| Crystal | Theory | Valence band offset Ev(film) − Ev(substrate) [eV] | Conduction band offset Ec(film) − Ec(substrate) [eV] |
|---|---|---|---|
| Cmc21 Ca3Ti2O7(100)/P4/nmm SrTiN2(001) | r²SCAN+rVV10 with HSE06 band edges | -1.87 | 0.24 |